First-principles data

crystal	space group	theory	remark	result
suzukiite (VBaSi2O7)	-	r²SCAN+U	-	unit cell volume (44 atoms) 581.7 Å³; volume per atom 13.22 Å³
half-Heusler MnNiSb	F-43m	BEEF-vdW	-	unit-cell volume (Z = 4) 212.2 Å³
Zr3TiNb2Ge4	Amm2	PBEsol	-	unit-cell volume 349.9 Å³; number of formula units Z 2
Pd3Pt2Co	R32	PBEsol	-	unit cell volume (hexagonal axes) 256.1 Å³; number of atoms in the cell 18
Pd2La3O7	I4/mmm	MACE-MPA-0 (machine-learned potential)	-	unit-cell volume (Z = 2) 337.9 Å³
AgNaGeS3	P21	PBE	-	cell volume (Z = 2) 293.8 Å³
Nb3Ti2Ge3	P63/mcm	PBEsol	-	volume of the unit cell 254.2 Å³; number of formula units Z 2
Li2NaAsO4	Pmn21	HSE06	-	conventional cell volume (16 atoms) 184.5 Å³; volume per atom 11.53 Å³
Cd2PdMn3Ti2	Fmmm	r2SCAN	doubtful	cell volume V 532.1 Å³; number of atoms in the cell 32; volume per atom 16.63 Å³
MnK2O2	I4/mmm	r²SCAN+U	-	cell volume (Z = 2) 202.9 Å³
Mn2VAl3	P4/mmm	MACE-MPA-0 (machine-learned potential)	-	cell volume 81.82 Å³; number of formula units Z 1
Ga2Te3	C2/m	r²SCAN+D3(BJ)	-	unit cell volume (20 atoms) 631.5 Å³
MnLiK2O4	C2/m	r²SCAN+U	-	unit cell volume (32 atoms) 470.7 Å³
CuZnAlSb2	Pmmm	PBE	-	unit cell volume 109.5 Å³; number of atoms in the cell 5
Pd2SrP2	I4/mmm	PBEsol	-	unit cell volume 171.2 Å³; number of atoms in the cell 10
Co3NiSi8	Cmmm	LDA	-	conventional cell volume 297.0 Å³; number of atoms in the cell 24; volume per atom 12.37 Å³
Mo2SnCGe2	I-4m2	r2SCAN	-	unit-cell volume 233.4 Å³; number of atoms in the cell 12
Cu	I4/mmm	EAM (force field)	doubtful: it relaxed to a cell whose proportions differ from the given one's by over 8%	unit cell volume 24.36 Å³; number of atoms in the cell 2
FeKO2	Pbca	r²SCAN+U	-	unit-cell volume (64 atoms) 999.7 Å³; volume per atom 15.62 Å³
In2Ni3PdZr2	P-4m2	vdW-DF3-opt1	-	conventional cell volume (8 atoms) 126.7 Å³
Mg3LiGe8	R-3m	r2SCAN	-	volume of the unit cell (hexagonal axes) 735.6 Å³; number of formula units Z 3
Zn2ScHf	Fm-3m	r2SCAN	-	unit cell volume (16 atoms) 288.0 Å³
AlTl2LiF6	Fm-3m	r2SCAN	-	cell volume V 539.6 Å³; number of atoms in the cell 40
Zn3YN3	P63/mmc	SevenNet-0 (machine-learned potential)	-	unit cell volume (14 atoms) 180.3 Å³
GeSiP2O	Cc	SevenNet-l3i5 (machine-learned potential)	-	unit cell volume (20 atoms) 365.1 Å³
AlScB2N4	P3m1	PET-OMat-S (machine-learned potential)	-	cell volume 145.7 Å³; number of formula units Z 2
SnZnCu2Te2Se2	P1	r²SCAN+rVV10	-	volume of the conventional unit cell (Z = 1) 203.0 Å³
RbAgO	I4/mmm	MACE-MPA-0+D3(BJ) (machine-learned potential)	-	cell volume (Z = 8) 589.1 Å³; volume per atom 24.55 Å³
ZrSi2O6	C2	PBE	-	cell volume 294.3 Å³; number of formula units Z 2
Ga3Ir2	P-3m1	PET-OMat-S (machine-learned potential)	-	unit-cell volume 81.37 Å³; number of formula units Z 1
Ga2AlCu2Sc	Cccm	r²SCAN+SOC	-	cell volume V (Z = 4) 367.9 Å³; volume per atom 15.33 Å³
NiRhW2	Pmm2	PBEsol	-	unit cell volume (4 atoms) 55.01 Å³